DFT results

MgHfO3 (space group R3c, no. 161) by DFT-r2SCAN -> unit cell volume (hexagonal axes) 339.3 Å³, number of formula units Z 6
SrMgIn2 (space group Fm-3m, no. 225) by DFT (LDA) -> unit cell volume 408.7 Å³, number of atoms in the cell 16
Th2RhAuSn2 (space group P63mc, no. 186) by DFT-r2SCAN -> unit cell volume (Z = 2) 309.4 Å³, volume per atom 25.78 Å³
ordered Ga0.25In0.75N (space group P3m1, no. 156) by PET-MAD-S 1.6+D3(BJ) (machine-learned potential) -> conventional cell volume (8 atoms) 115.0 Å³, volume per atom 14.38 Å³
AgCuPdSn (space group R3m) by r²SCAN+rVV10 -> cell volume (hexagonal axes, 24 atoms) 385.1 Å³, volume per atom 16.05 Å³
CeSi2 (space group I41/amd, no. 141) by PET-OMat-S (machine-learned potential) -> unit cell volume (12 atoms) 236.7 Å³
tetragonal SnO by PBE+D3(BJ) -> conventional cell volume 69.25 Å³, number of atoms in the cell 4
MnW3Co2Ni2 (space group Fmm2) by DFT (LDA) -> unit-cell volume 382.3 Å³, number of atoms in the cell 32
RuAgCu2 (space group P3m1, no. 156) by DFT-PBE -> volume of the conventional unit cell 56.09 Å³, number of atoms in the cell 4, volume per atom 14.02 Å³
ZrTa3Sn2 (space group Fmm2, no. 42) by DFT-r2SCAN -> cell volume V (Z = 4) 488.3 Å³, volume per atom 20.34 Å³
TaIr2 (space group Fd-3m, no. 227) by r²SCAN+rVV10 -> unit cell volume 377.3 Å³, number of formula units Z 8
CdInAsTe (space group R3m, no. 160) by DFT-r2SCAN -> unit cell volume (hexagonal axes, 12 atoms) 380.1 Å³